DFT results

Formula & Symmetry & Theory & Result \\
\hline
chalcopyrite CuTlSe₂ & - & DFT (PBEsol) & cell volume (16 atoms) 402.8 Å³ \\
Cd3STe2 & P3m1 & r2SCAN meta-GGA & conventional cell volume 190.7 Å³; number of formula units Z 1; volume per atom 31.78 Å³ \\
AuRhCuZn & F-43m & WC & unit-cell volume (16 atoms) 218.7 Å³ \\
rhombohedral Ni₃CoO₄ (nickel cobalt oxide) & R3̄m & HSE06 hybrid DFT & volume of the conventional unit cell (hexagonal axes, 24 atoms) 221.3 Å³ \\
HfZrCSe & R3m & SevenNet-0 (machine-learned potential) & conventional cell volume (hexagonal axes) 196.1 Å³; number of formula units Z 3 \\
MgAuZn & Imma & PET-OMat-S (machine-learned potential) & volume of the conventional unit cell (Z = 4) 213.8 Å³ \\
PbHgSeTe & P3m1 & HSE06 hybrid DFT & conventional cell volume (8 atoms) 301.4 Å³; volume per atom 37.68 Å³ \\
cubic krypton & Im3̄m & HSE06+D3 & unit-cell volume (2 atoms) 110.8 Å³ \\
hexagonal Pt-Co-Al compound PtCoAl & P6̄2m & DFT (PBEsol) & cell volume V 118.0 Å³; number of atoms in the cell 9 \\
rhombohedral Ga₂Al₃PSb₄ & R3m & MACE-MPA-0 (machine-learned potential) & cell volume V (hexagonal axes) 831.4 Å³; number of atoms in the cell 30 \\
monoclinic InGa₄AlP₆ (indium gallium aluminum phosphide) & Cm & GFN1-xTB (tight binding) & unit-cell volume (Z = 2) 545.5 Å³ \\
Au2ZrOSe4 & P1 & r2SCAN+rVV10 & unit cell volume 1529 Å³; number of atoms in the cell 64; volume per atom 23.89 Å³ \\
trigonal BaZnOSe & P3m1 & r2SCAN meta-GGA & volume of the conventional unit cell 91.78 Å³; number of formula units Z 1 \\
orthorhombic HfPtSi (hafnium platinum silicide) & Pnma & DFT (PBEsol) & conventional cell volume 189.0 Å³; number of atoms in the cell 12; volume per atom 15.75 Å³ \\
trigonal SrAs₂O₆ & P3̄1m & DFT (PBEsol) & unit cell volume (Z = 1) 112.2 Å³ \\
tetragonal ZrMnGe (zirconium manganese germanide) & I4/mmm & SevenNet-l3i5 (machine-learned potential) & unit-cell volume 199.0 Å³; number of atoms in the cell 12 \\